| Compound | Symmetry | Theory | Result |
|---|---|---|---|
| Y4Ru3Pt | P4/mmm | r2SCAN meta-GGA | permittivity at 633 nm (ε1) -3.4; permittivity at 633 nm (ε2) 12 |
| Zr2Ni2Ga | P4/mbm | r2SCAN meta-GGA | permittivity at 633 nm (ε1) 4.1; permittivity at 633 nm (ε2) 20 |
| Sc2Ni3B6 | Cmmm | r2SCAN meta-GGA | permittivity at 633 nm (ε1) -2.9; permittivity at 633 nm (ε2) 19 |
| La6RuIr2Pt | R3 | r2SCAN meta-GGA | permittivity at 633 nm (ε1) 4.6; permittivity at 633 nm (ε2) 18 |
| Zr2Ti | Cmcm | r2SCAN meta-GGA | permittivity at 633 nm (ε1) -1.5; permittivity at 633 nm (ε2) 29 |
| YRh2Sn | P4/mmm | r2SCAN meta-GGA | permittivity at 633 nm (ε1) 4.5; permittivity at 633 nm (ε2) 26 |
| Zr9Mo4O3 | P63/mmc | r2SCAN meta-GGA | permittivity at 633 nm (ε1) 0.48; permittivity at 633 nm (ε2) 27 |
| SrMgRhZn2 | P4/mmm | r2SCAN meta-GGA | permittivity at 633 nm (ε1) 4.6; permittivity at 633 nm (ε2) 10 |
| A7 phosphorus | R-3m | r2SCAN+rVV10 | permittivity at 633 nm (ε1) 6.4; permittivity at 633 nm (ε2) 38 |
| tau-boride Zr2Co21B6 | - | r2SCAN meta-GGA | permittivity at 633 nm (ε2) 28 |
| Sr2PtIn6 | P-3m1 | r2SCAN meta-GGA | permittivity at 633 nm (ε1) -13; permittivity at 633 nm (ε2) 15 |
| Y6Ge2PTe3 | C2/m | r2SCAN+rVV10 | permittivity at 633 nm (ε1) 7.0; permittivity at 633 nm (ε2) 10 |
| KLi2Ga2Ge2 | R-3m | r2SCAN meta-GGA | permittivity at 633 nm (ε1) 12; permittivity at 633 nm (ε2) 15 |
| Ca4InSnN2 | Amm2 | r2SCAN meta-GGA | permittivity at 633 nm (ε1) 8.9; permittivity at 633 nm (ε2) 6.8 |
| Y2MnRuSi2 | P-4m2 | r2SCAN meta-GGA | permittivity at 633 nm (ε1) -1.9; permittivity at 633 nm (ε2) 17 |
| CaY5Ag6 | Cmmm | r2SCAN meta-GGA | permittivity at 633 nm (ε1) -4.0; permittivity at 633 nm (ε2) 4.7 |
| Zr4GaAsN2 | P-6m2 | r2SCAN meta-GGA | permittivity at 633 nm (ε1) 3.1; permittivity at 633 nm (ε2) 21 |
| Pd2ZnAl8 | C2/m | r2SCAN meta-GGA | permittivity at 633 nm (ε1) -8.5; permittivity at 633 nm (ε2) 39 |
| Sc3C2Sb | P63/mmc | r2SCAN meta-GGA | permittivity at 633 nm (ε1) 6.7; permittivity at 633 nm (ε2) 14 |
| Ba2Pd4Sn3Sb | P-4m2 | r2SCAN meta-GGA | permittivity at 633 nm (ε1) -8.7; permittivity at 633 nm (ε2) 11 |
| NbMn4Ga | F-43m | r2SCAN meta-GGA | permittivity at 633 nm (ε1) -5.0; permittivity at 633 nm (ε2) 34 |
| Ta6Mo2Rh | C2/m | r2SCAN meta-GGA | permittivity at 633 nm (ε1) 0.58; permittivity at 633 nm (ε2) 37 |
| Tb2Ru3Ge5 | Ibam | r2SCAN meta-GGA | permittivity at 633 nm (ε1) 10; permittivity at 633 nm (ε2) 16 |
| LaNi2GaSi | P4/nmm | r2SCAN meta-GGA | permittivity at 633 nm (ε1) -3.5; permittivity at 633 nm (ε2) 14 |